* SnHgAg<sub>2</sub>TeS<sub>3</sub> (space group Cm): HSEsol cell volume per atom 25.7 Å³ per atom
* Sn3As4 (space group C2/m): r²SCAN+rVV10 cell volume per atom 25.5 Å³ per atom
* Pt5Sn (space group P-1): HSE06 cell volume per atom 15.9 Å³ per atom
* FeZr<sub>6</sub>Sb<sub>2</sub> (space group P-62m): HISS cell volume per atom 21.0 Å³ per atom
* Al<sub>4</sub>RhCoIr (space group Amm2): r²SCAN+rVV10 cell volume per atom 14.0 Å³ per atom
* GaZr<sub>2</sub>Y<sub>2</sub>Sb (space group I4mm): r2SCAN cell volume per atom 24.9 Å³ per atom
* Sc4Cd3Zn (space group P4/mmm): r2SCAN cell volume per atom 21.0 Å³ per atom
* Li4Yb3Ge2N6 (space group C2/m): r2SCAN cell volume per atom 11.8 Å³ per atom
* ordered Ta<sub>0.5</sub>Nb<sub>0.5</sub>Au<sub>4</sub>Ag (space group P4/mmm), -1.5% uniaxial deformation along [001]: r2SCAN cell volume per atom 17.4 Å³ per atom
* ordered Rb<sub>0.8</sub>K<sub>0.2</sub>H (space group Immm): r²SCAN+rVV10 cell volume per atom 25.5 Å³ per atom
* Na<sub>2</sub>CsP (space group R3m): PBEsol cell volume per atom 33.9 Å³ per atom
* AgAlGe2P4 (space group I-4): HSE06+D3 cell volume per atom 19.9 Å³ per atom
* Ta2W4Mo (space group R-3m): r2SCAN cell volume per atom 16.4 Å³ per atom
* CoGe<sub>7</sub> (space group R-3m): r2SCAN cell volume per atom 20.3 Å³ per atom
* TaSiGe (space group P3<sub>1</sub>12): PBEsol cell volume per atom 15.0 Å³ per atom
* Sn<sub>2</sub>Mo<sub>2</sub>LaC (space group P4/mmm): r²SCAN+SOC cell volume per atom 19.4 Å³ per atom